* monoclinic Br1 Mn1 S2 Sb1 in C2/m: HSE06 computed smallest direct gap 2.42 eV, computed band gap including spin-orbit coupling 2.20 eV
* monoclinic Ag2 Rb2 S4 Si1 in C2/c: r²SCAN+rVV10 computed smallest direct gap 2.95 eV
* orthorhombic zinc nickel tin oxide ZnNiSnO4 in Imma: HSE06 computed smallest direct gap 2.61 eV, computed band gap including spin-orbit coupling 2.61 eV
* rhombohedral rubidium tin chloride Rb6SnCl8 in R-3: HSE06 computed smallest direct gap 4.77 eV, computed band gap including spin-orbit coupling 4.58 eV, computed SOC-corrected minimum direct gap 4.64 eV
* Li4MgO3 in Ibca: HSE06 computed smallest direct gap 5.99 eV, mass density 2.29 g/cm^3, E_hull (compound itself excluded from the hull) 27 meV/atom
* tetragonal neptunium molybdenum oxide NpMo2O6 in P4_2/mnm: r²SCAN+U computed smallest direct gap 0.28 eV, computed band gap including spin-orbit coupling 0.19 eV
* triclinic Ba2 F34 Mg11 Sb2 Tl2 in P-1: r2SCAN computed smallest direct gap 5.34 eV
* Nd2O2S in P-3m1: HSE06 (remark: 4f levels left out) computed smallest direct gap 4.49 eV